r²SCAN run on La2(SeO3)3 (lanthanum selenite) (P-1, no. 2) finished: formation enthalpy = -2.0 eV/atom [experiment: La2(SeO3)3 (Pnma): formation enthalpy -2852.2 kJ/mol (298 K)]
r²SCAN+U+rVV10 run on NiSO4 (P21/m) finished: formation enthalpy = -1.4 eV/atom [experiment: NiSO4 (Cmcm): formation enthalpy -216 kcal/mol (298 K)]
r²SCAN run on Mg8CuIn2 intermetallic (Immm, no. 71) finished: formation enthalpy = -0.1 eV/atom
r²SCAN run on hafnium titanium boride HfTiB4 (Immm, no. 71) finished: formation enthalpy = -1.1 eV/atom
PBEsol run on Ta2Nb3Au intermetallic (Cmmm, no. 65) finished: formation enthalpy = -0.1 eV/atom
HSE06 run on magnesium tin selenide Mg3SnSe4 (P4/mmm, no. 123) finished: formation enthalpy = -1.1 eV/atom
r²SCAN run on Mg8IrSn2 (Immm) finished: formation enthalpy = -0.2 eV/atom
r²SCAN run on Ca2IrP2 (C2/m) finished: formation enthalpy = -1.1 eV/atom